Ni6AsP (space group No. 38); HSE06 hybrid DFT; calculated band gap: 0.00 eV
La2AuGaAl6 (space group No. 99); r2SCAN meta-GGA; calculated band gap: 0.00 eV
HfTi5C4 (space group No. 156), under 4 GPa; HSE06 hybrid DFT; calculated band gap: 0.00 eV
Sc10C3Bi4 (space group No. 139); r2SCAN meta-GGA; calculated band gap: 0.00 eV
La3AgAl3Ge2 (space group No. 189); r2SCAN meta-GGA; calculated band gap: 0.00 eV
TaMnIrAl (space group No. 216); HSE06 hybrid DFT; calculated band gap: 0.96 eV
AgScSe2 (space group No. 19); HSE06 hybrid DFT; calculated band gap: 1.67 eV
Cs3MnH5 (space group No. 140); HSE06 hybrid DFT; calculated band gap: 3.43 eV
VGaO3 (space group No. 63), (010) slab, d_slab = 12.1 Å; r2SCAN meta-GGA (remark: not the ground state); calculated band gap: 0.59 eV
CsK2Au3As2 (space group R-3m); SCAN0; calculated band gap: 2.52 eV
CsMgAlH6 (space group No. 74); r2SCAN meta-GGA; calculated band gap: 4.14 eV
Ca2MgBeSb2H2 (space group No. 156), superlattice with a 2 + 2 repeat; CAM-B3LYP; calculated band gap: 3.87 eV
CdZn2SSe2 (space group No. 8); MGGAC; calculated band gap: 2.28 eV
CeRu4As12 (space group No. 204); r2SCAN meta-GGA; calculated band gap: 0.00 eV; vs lab value: optical gap 0.1 eV (filled skutterudite, optical)
Ba4Bi2S (space group No. 12); HISS+SOC; calculated band gap: 0.60 eV
La3Y3Al2C2 (space group No. 69); WC; calculated band gap: 0.00 eV